Simulation summary

Calculations on Ca3 Mn1 Ni1 O6 (R-3c) (at T = 600 K) with r2SCAN+U yield a frequency below which heat is carried in 100 nm grains (50%) of 94 cm-1 and a frequency below which heat is carried in 100 nm grains (90%) of 326 cm-1.
With HSE12s, we obtain for a neutral Co-site vacancy (site 2 of 3) in Co5 Fe1 Ni12 (Cmmm) (36-atom supercell) a density of states within about 0.4 eV of the Fermi level of 0.285 states/eV per atom, a spin polarisation near the Fermi level of -26.66 %, a net spin moment of the cell of 49.22 μB and a largest spin moment on one atom of 3.429 μB.